First-principles data

| formula | symmetry | method | pressure coefficient of the band gap dE_g/dP [meV/GPa] | theoretical ∂Eg/∂(ln V) [eV] | bulk modulus −V(∂P/∂V) [GPa] |
|---|---|---|---|---|---|
| C12H16N2O12 | P-1 | r²SCAN+rVV10 | -84.8 | 1.51 | 17.8 |